| formula | space group | system | theory | remark | result |
|---|---|---|---|---|---|
| CeFeSi | #129 | - | DFT-r2SCAN | - | logarithmic volume derivative of the magnetic moment 3.41; bulk modulus of elasticity 57.6 GPa |
| Hf4N | #221 | - | DFT (LDA) | doubtful: it includes the strain energy of another functional's geometry | formation energy per atom -0.96 eV/atom |
| RhCu6 | R-3m | - | DFT-r2SCAN | elastically unstable | elastic stiffness C11 287 GPa; elastic stiffness C12 136 GPa; elastic stiffness C13 99.8 GPa; elastic stiffness C33 324 GPa; elastic stiffness C44 31.8 GPa; elastic stiffness C14 53.6 GPa |
| LaPdSbO6 | #149 | Si_Sb | DFT-HSE06 | - | (0/-) acceptor level above the valence band 1.05 eV; (0/-) acceptor level below the conduction band 2.50 eV |
| TiRuNiAl | #216 | - | DFT-r2SCAN | - | softest optical mode frequency at q = 0 (negative if unstable) 200.5 cm⁻¹ |
| Te2SO7 | Pmn21 | - | r2SCAN+rVV10 | - | K0 45 GPa |
| BeGeN2 | I-42d | - | DFT-r2SCAN | - | shear modulus 155 GPa; E 373 GPa; Poisson's ratio 0.20; crystal density 4.95 g/cm^3; bulk modulus of elasticity 209 GPa; universal anisotropy factor AU 0.63 |
| CuAu-ordered Ga2AsP | - | H_i | r2SCAN with HSE06 band edges | - | (+/-) transition level above the valence band 1.04 eV; (+/-) transition level below the conduction band 0.86 eV |
| K6CuSi2O8 | P-1 | at 300 K | DFT-r2SCAN | - | a-axis phonon thermal conductivity κph 1.1 W/m-K; b-axis lattice thermal conductivity 1.2 W/m-K; LTC along the c-axis 1.4 W/m-K |
| InAlAs2 | #160 | electrons in the conduction band | HSE06 + SOC | - | maximum power factor per unit relaxation time (PF/τ) for Seebeck magnitudes ≥ 100 μV/K at room temperature 1.1 ×10¹⁰ W/(m K² s); maximum power factor per unit relaxation time (PF/τ) for Seebeck magnitudes ≥ 100 μV/K at 600 K 18 ×10¹⁰ W/(m K² s) |
| silicon-I | - | Cu_i–C_Si center | DFT-HSE06 | - | total magnetic moment in charge state +1 0 μB |
| Zr2Ag | #139 | geometry: r2SCAN | RPA | - | crystal cohesive energy 4.98 eV/atom |